Simulation summary

Zr₃Co₃Ge₃H₂ (P6̄2m); r2SCAN; mean Bader basin volume (Zr): 13.0 Å³; mean Bader basin volume (Co): 13.5 Å³; mean Bader basin volume (Ge): 17.8 Å³; mean Bader basin volume (H): 4.3 Å³
CeMnSi₂ (cerium manganese silicide) (Cmcm); r2SCAN; mean Bader basin volume (Ce): 20.5 Å³; mean Bader basin volume (Mn): 13.9 Å³; mean Bader basin volume (Si): 20.1 Å³
intermetallic YPdSn₃ (Cmmm); r2SCAN; mean Bader basin volume (Y): 18.6 Å³; mean Bader basin volume (Pd): 22.9 Å³; mean Bader basin volume (Sn): 27.4 Å³
Sr8AgGa2 (C2/m); r2SCAN; mean Bader basin volume (Sr): 28.7 Å³; mean Bader basin volume (Ag): 69.7 Å³; mean Bader basin volume (Ga): 63.9 Å³
La2NiPd3Al2 (P3m1); r2SCAN; mean Bader basin volume (La): 22.6 Å³; mean Bader basin volume (Ni): 19.9 Å³; mean Bader basin volume (Pd): 24.9 Å³; mean Bader basin volume (Al): 11.4 Å³
Zr2Ti3Co2 (C2/m); r2SCAN; mean Bader basin volume (Zr): 17.3 Å³; mean Bader basin volume (Ti): 13.5 Å³; mean Bader basin volume (Co): 20.8 Å³
MoFe11C4 (P1); r2SCAN; mean Bader basin volume (Mo): 12.8 Å³; mean Bader basin volume (Fe): 10.2 Å³; mean Bader basin volume (C): 9.1 Å³
ScAlGe (scandium aluminum germanide) (Cmcm); r2SCAN; mean Bader basin volume (Sc): 11.8 Å³; mean Bader basin volume (Al): 13.6 Å³; mean Bader basin volume (Ge): 28.3 Å³
CaSc₂Te₄ (calcium scandium telluride) (Imma); r²SCAN+rVV10; mean Bader basin volume (Ca): 14.2 Å³; mean Bader basin volume (Sc): 11.9 Å³; mean Bader basin volume (Te): 44.6 Å³
intermetallic Y₃ScRu₈ (R3m); r2SCAN; mean Bader basin volume (Y): 14.2 Å³; mean Bader basin volume (Sc): 11.1 Å³; mean Bader basin volume (Ru): 19.2 Å³
intermetallic LaGd₂Mg₃Ir₃ (Amm2); r2SCAN; mean Bader basin volume (La): 22.0 Å³; mean Bader basin volume (Gd): 18.4 Å³; mean Bader basin volume (Mg): 6.8 Å³; mean Bader basin volume (Ir): 37.4 Å³
PdSiSe₃ (C2/m); r²SCAN+rVV10; mean Bader basin volume (Pd): 19.7 Å³; mean Bader basin volume (Si): 8.7 Å³; mean Bader basin volume (Se): 30.3 Å³
Y₂RhIr₄Ge₃ (yttrium rhodium iridium germanide) (P4̄m2); r2SCAN; mean Bader basin volume (Y): 14.8 Å³; mean Bader basin volume (Rh): 17.1 Å³; mean Bader basin volume (Ir): 21.8 Å³; mean Bader basin volume (Ge): 14.3 Å³
intermetallic Sr₂Ag₄Zn₃Sn (P4̄m2); r2SCAN; mean Bader basin volume (Sr): 20.1 Å³; mean Bader basin volume (Ag): 25.1 Å³; mean Bader basin volume (Zn): 19.2 Å³; mean Bader basin volume (Sn): 27.0 Å³
intermetallic CaAuZnGa₂ (Imm2); r2SCAN; mean Bader basin volume (Ca): 14.3 Å³; mean Bader basin volume (Au): 28.0 Å³; mean Bader basin volume (Zn): 16.5 Å³; mean Bader basin volume (Ga): 19.5 Å³
SnO (tin oxide) (I4/m); r²SCAN+rVV10; mean Bader basin volume (Sn): 27.0 Å³; mean Bader basin volume (O): 15.6 Å³